Computed values

r2SCAN run on TiRu5Ga4 (space group P4/mmm, No. 123) finished: average net Bader charge per Ti atom = 1.48 e, average net Bader charge per Ru atom = -0.71 e, average net Bader charge per Ga atom = 0.52 e
r2SCAN+rVV10 run on C15H13KN2OS2 (space group P-1, No. 2) finished: average net Bader charge per K atom = 0.85 e, average net Bader charge per C atom = 0.16 e, average net Bader charge per O atom = -1.14 e, average net Bader charge per N atom = -1.29 e, average net Bader charge per H atom = 0.05 e, average net Bader charge per S atom = -0.14 e
r2SCAN run on La2Au2Sn (space group P4/mbm, No. 127) finished: average net Bader charge per La atom = 1.55 e, average net Bader charge per Au atom = -1.26 e, average net Bader charge per Sn atom = -0.60 e
r2SCAN+rVV10 run on CaAg2SnSe4 (space group I222) finished: average net Bader charge per Ag atom = 0.30 e, average net Bader charge per Ca atom = 1.55 e, average net Bader charge per Sn atom = 1.26 e, average net Bader charge per Se atom = -0.85 e
r2SCAN run on Sc2TaCo3 (space group Cmmm, No. 65) finished: average net Bader charge per Sc atom = 1.47 e, average net Bader charge per Ta atom = 0.88 e, average net Bader charge per Co atom = -1.27 e
r2SCAN run on Sr2Pt3AuAs4 (space group P-4m2) finished: average net Bader charge per Sr atom = 1.45 e, average net Bader charge per Pt atom = -0.72 e, average net Bader charge per Au atom = -0.39 e, average net Bader charge per As atom = -0.09 e
r2SCAN run on GaRuSbO6 (space group P4_2nm, No. 102) finished: average net Bader charge per Ga atom = 2.05 e, average net Bader charge per Ru atom = 1.95 e, average net Bader charge per Sb atom = 3.05 e, average net Bader charge per O atom = -1.18 e
r2SCAN run on Hf5ZnIn4 (space group P4/mmm) finished: average net Bader charge per Hf atom = 0.83 e, average net Bader charge per Zn atom = -1.02 e, average net Bader charge per In atom = -0.79 e
r2SCAN+rVV10 run on C14H12BNO8 (space group P-1, No. 2) finished: average net Bader charge per C atom = 0.39 e, average net Bader charge per H atom = 0.34 e, average net Bader charge per B atom = 2.31 e, average net Bader charge per O atom = -1.30 e, average net Bader charge per N atom = -1.38 e
r2SCAN+rVV10 run on C12H6Br2Cu2FeN8 (space group C2/c) finished: average net Bader charge per Cu atom = 0.69 e, average net Bader charge per Fe atom = 1.42 e, average net Bader charge per C atom = 0.61 e, average net Bader charge per N atom = -1.35 e, average net Bader charge per H atom = 0.12 e, average net Bader charge per Br atom = 0.02 e